Simulation summary

| formula | space group | functional | D(EF) [per eV per atom] |
|---|---|---|---|
| Ti2WGa | P4/mmm | r²SCAN | 0.52 |
| La2Co3IrP4 | P-4m2 | r²SCAN | 0.47 |
| HfPdZn11 | C2/m | r²SCAN | 0.25 |
| orthorhombic Ba₆NiAu₂ | Pnnm, #58 | r²SCAN | 0.63 |
| tetragonal Mg₃AgGa₁₂ | P4/mmm, #123 | r²SCAN | 0.32 |
| monoclinic La₇Zn₃ | C2/m, #12 | r²SCAN | 0.97 |
| tetragonal Sc₅SnBi₄ | I4/m, #87 | r2SCAN+rVV10 | 0.25 |
| cubic LiRhIn₂ | Fm3̄m, #225 | r²SCAN | 0.35 |
| monoclinic Pt₅Cu₂ | C2/c, #15 | r²SCAN | 0.91 |
| orthorhombic Y₂ZrCu₄Si₄ | Immm, #71 | r²SCAN | 0.29 |
| orthorhombic Sc₃Fe₂RhGe₃ | Amm2, #38 | r²SCAN | 0.42 |
| rhombohedral ScCu₄Zn₂Al | R3̄m, #166 | r²SCAN | 0.38 |
| La2AgZn3In4 | P-4m2 | r²SCAN | 0.34 |
| WMoRh | I4mm | r²SCAN | 0.39 |
| monoclinic SrMg₉Pd₃ | C2/m, #12 | r²SCAN | 0.42 |
| half-Heusler DyPtBi | - | r²SCAN | 0.013 |
| Ca2IrZn3Ge4 | P-4m2 | r²SCAN | 0.37 |
| tetragonal Y₂Pd₄GaGe₃ | P4̄m2, #115 | r²SCAN | 0.49 |
| orthorhombic YFe₄Si₂ | Pnnm, #58 | r²SCAN | 0.42 |
| La6CuAg | I4/mmm | r²SCAN | 0.95 |
| cubic ScMgCuGa | F4̄3m, #216 | r²SCAN | 0.32 |
| tetragonal Ni₆SiTe₂ | I4mm, #107 | r²SCAN | 0.55 |
| LaAu6Al3 | P1 | r²SCAN | 0.30 |
| tetragonal TiPd₈ | I4/mmm, #139 | r²SCAN | 0.90 |
| Ba6In2P | P21/c | r²SCAN | 0.34 |
| LaYNi2Si4 | Amm2 | r²SCAN | 0.36 |
| Ni4Al | I4/m | r²SCAN | 0.87 |
| tetragonal LaZnIn₃ | I4mm, #107 | r²SCAN | 0.20 |
| orthorhombic Sc₆Fe₂Rh | Immm, #71 | r²SCAN | 0.85 |
| tetragonal Fe₃Rh₁₂Al | P4/mmm, #123 | r²SCAN | 0.87 |
| hexagonal LaCuZn | P6̄2m, #189 | r²SCAN | 0.82 |
| tetragonal MgAlSi | P4/nmm, #129 | r²SCAN | 0.35 |